DFT results

ScHf<sub>4</sub>Ru<sub>5</sub> (P4/mmm, tetragonal); r2SCAN; intraband plasma frequency: 4.53 eV; rms electron group velocity at E<sub>F</sub>: 7.62 ×10⁵ m/s; ρλ: 19.1 ×10⁻¹⁶ Ω m²; lowest plasma frequency ω<sub>p</sub>: 4.09 eV; maximum Drude plasma frequency: 4.73 eV; ρ<sub>0λ</sub> along the best axis: 17.4 ×10⁻¹⁶ Ω m²
cadmium metagermanate ilmenite (R-3, rhombohedral), at 300 K; r2SCAN; phonon frequency below which 50% of the heat is carried: 59 cm-1; phonon frequency below which 90% of the heat is carried: 183 cm-1
HfZrS4, neutral Zr vacancy in a sheet, 24-atom cell; sX-LDA; theoretical widest gap in the density of states around E<sub>F</sub>: 1.603 eV; theoretical HOMO-LUMO gap: 1.603 eV
Ag2CuSiTe4 (I-4); r2SCAN+rVV10; bulk modulus B: 54 GPa
Zn<sub>2</sub>TiWO<sub>6</sub> (R3, rhombohedral); r2SCAN+U; critical temperature for antiferromagnetic order: 21 K; T<sub>MF</sub>: 26 K; Curie-Weiss temperature θ<sub>CW</sub>: -33 K; magnon band width: 7.6 meV; max. magnon speed: 5.3 km s⁻¹; lowest magnon propagation speed: 2.7 km s⁻¹
La<sub>3</sub>MgGa<sub>2</sub> (P4/mmm, tetragonal); r2SCAN; number of 4p electrons per gallium atom in filled states: 1.9; occupied Ga 4p band center relative to the Fermi level: -1.45 eV
C<sub>14</sub>H<sub>17</sub>ClO<sub>3</sub>S (P2<sub>1</sub>, monoclinic); r2SCAN+rVV10; electron effective mass m*: 22.00 m₀
Ca<sub>6</sub>Sn<sub>2</sub>P (P-62m, hexagonal), 119Sn Mössbauer spectrum; r2SCAN; Sn Mössbauer isomer shift with respect to CaSnO<sub>3</sub> or SnO<sub>2</sub>: 1.86 mm/s; Sn quadrupole splitting: -0.23 mm/s; V<sub>zz</sub>(Sn): 2.81 ×10²¹ V/m²; Sn-site field-gradient asymmetry parameter: 0.00
CsNiCl3-type cesium cadmium tribromide, electrons in the conduction band; HSE06 with spin–orbit coupling; 300 K Seebeck coefficient when doped to 1e+18 carriers per cubic centimeter: -352 μV K⁻¹; 300 K Seebeck coefficient when doped to 1e+19 carriers per cubic centimeter: -168 μV K⁻¹; 300 K Seebeck coefficient when doped to 1e+20 carriers per cubic centimeter: -47 μV K⁻¹
Hf<sub>2</sub>Au (I4/mmm, tetragonal); PBEsol with spin–orbit coupling; electron-phonon resistivity at 300 K: 32.0 μΩ cm
TiC6 (R-3m); r2SCAN; average volume per atom: 8.6 Å³ per atom
Zr2TaAg (Pmmm); r2SCAN; ε<sub>2</sub> at 3 eV excluding the intraband (Drude) term: 12; ε<sub>2</sub> at 5 eV excluding the intraband (Drude) term: 9.3
SrInAsO (P6<sub>3</sub>mc, hexagonal), electrons in the conduction band; r2SCAN with spin–orbit coupling; 900 K Seebeck coefficient when doped to 1e+18 carriers per cubic centimeter: -410 μV K⁻¹; 900 K Seebeck coefficient when doped to 1e+19 carriers per cubic centimeter: -222 μV K⁻¹; 900 K Seebeck coefficient when doped to 1e+20 carriers per cubic centimeter: -96 μV K⁻¹
AgCu2SbSe4 (I-42m), at 300 K; r2SCAN; cubic-to-harmonic force ratio in percent at classical thermal displacements: 26; % of heat-carrying phonon scattering from 4ph processes: 28; percent of lattice heat conduction due to interband phonon tunneling: 10
Li<sub>8</sub>N<sub>2</sub>Te (I4<sub>1</sub>md, tetragonal), europium-on-lithium substitution (Eu<sub>Li</sub>), site 8b at 0 0.15 0.18, in the growth that favours it most; r2SCAN with HSE06 band edges; formation energy with the Fermi level at midgap: 1.53 eV
Sr2ZnHfS5 (Cmc21), holes; r2SCAN with spin–orbit coupling; 900 K Seebeck coefficient when doped to 1e+18 carriers per cubic centimeter: 698 μV K⁻¹; 900 K Seebeck coefficient when doped to 1e+19 carriers per cubic centimeter: 505 μV K⁻¹; 900 K Seebeck coefficient when doped to 1e+20 carriers per cubic centimeter: 310 μV K⁻¹; 900 K Seebeck coefficient when doped to 1e+21 carriers per cubic centimeter: 136 μV K⁻¹
HfVO<sub>4</sub> (P4/nmm, tetragonal); PBEsol+SOC; total magnetic moment per atom: 0.17 μB per atom
Be2Ge2As3P (C2); r2SCAN; elastic shear modulus: 61 GPa; E: 147 GPa
Sc2FePt9 (P4/mmm); r2SCAN; 11 component of the elastic stiffness tensor in Voigt notation: 323 GPa; 12 component of the elastic stiffness tensor in Voigt notation: 179 GPa; 13 component of the elastic stiffness tensor in Voigt notation: 182 GPa; 33 component of the elastic stiffness tensor in Voigt notation: 323 GPa; 44 component of the elastic stiffness tensor in Voigt notation: 122 GPa; 66 component of the elastic stiffness tensor in Voigt notation: 117 GPa
Ti<sub>4</sub>SiC<sub>2</sub>Sb (P-6m2, hexagonal); r2SCAN; Re(ε) at 633 nm: 2.9; imaginary relative permittivity (2nk) at 633 nm: 17
Sc<sub>3</sub>Ir<sub>2</sub>Sn (P4/mmm, tetragonal); PBEsol; average volume per atom: 18.3 Å³ per atom
ScMnZn17 (R3m); r2SCAN; absolute value of the nuclear quadrupole coupling constant of manganese: 20.4 MHz; highest ν<sub>NQR</sub>(Mn): 6.11 MHz
bismuth oxysulphide (Pnnm, orthorhombic); HSE06; theoretical E<sub>g</sub>^dir: 2.04 eV; theoretical SOC-corrected band gap: 1.26 eV; theoretical E<sub>g</sub>^dir (with SOC): 1.72 eV
ScIn<sub>17</sub>N<sub>18</sub> (R3m, rhombohedral), temperature: 300, grain: 20, mass of: Sc, mass: 89.0; Boltzmann equation in r2SCAN+rVV10, with Sc's mass set to 89; average lattice thermal conductivity at 300 K (BTE, r2SCAN) with the atomic mass of one element changed: 71.81 W/(m K); phonon thermal conductivity κ<sub>ph</sub> in the highest-κ direction at 300 K, from the Boltzmann equation with r2SCAN and a modified mass for one element: 80.88 W/(m K); minimum over directions of the lattice thermal conductivity κ<sub>l</sub> at 300 K from r2SCAN Boltzmann transport with mass substitution on one element: 67.28 W/(m K); r2SCAN-BTE phonon thermal conductivity anisotropy factor (highest/lowest direction) at 300 K after changing the atomic mass of one element: 1.20; κ<sub>lat</sub> (avg., isotopically pure, 300 K, r2SCAN-BTE, mass of one element modified): 72.33 W/(m K); average phonon linewidth-to-frequency ratio at 300 K from the r2SCAN Boltzmann transport equation with the mass of one element modified: 0.22 %
Al<sub>5</sub>P<sub>2</sub>AsSb<sub>2</sub> (R3m, rhombohedral); HSE06; theoretical E<sub>g</sub>: 0.96 eV
Br3 Cl3 Gd1 K3 (R3); r2SCAN+rVV10; magnetization: 0.24 T
nitrate of potash-III, electrons in the conduction band; r2SCAN with spin–orbit coupling; maximum power factor divided by relaxation time at 300 K: 7.9 ×10¹⁰ W/(m K² s); maximum power factor divided by relaxation time at 600 K: 18 ×10¹⁰ W/(m K² s); maximum power factor divided by relaxation time at 900 K: 23 ×10¹⁰ W/(m K² s)
Cu<sub>7</sub>GaAl<sub>6</sub>O<sub>14</sub> (R-3, rhombohedral); HSEsol; total magnetic moment per atom: 0.00 μB per atom
Bi<sub>2</sub>ZrF<sub>11</sub> (Ibam, orthorhombic); r2SCAN; total magnetic moment per atom: 0.00 μB per atom
Fe2InSnO6 (P1); r2SCAN+U; E above hull: 39 meV per atom; volumetric mass density: 6.37 g/cm^3; formation energy per atom including spin-orbit coupling: -1.754 eV atom⁻¹
SrGeWO<sub>6</sub> (P312, trigonal), at 300 K; r2SCAN; lattice thermal conductivity κ<sub>L</sub> in the a direction: 4.7 W/(m K); lattice thermal conductivity κ<sub>l</sub> in the b direction: 4.7 W/(m K); κ<sub>lat</sub> (c axis): 3.0 W/(m K)
BaV<sub>2</sub>(P<sub>2</sub>O<sub>7</sub>)<sub>2</sub> (C2/c, monoclinic); r2SCAN+U; average Bader volume of Ba: 24.3 Å³; average Bader volume of V: 8.1 Å³; average Bader volume of P: 2.8 Å³; average Bader volume of O: 15.2 Å³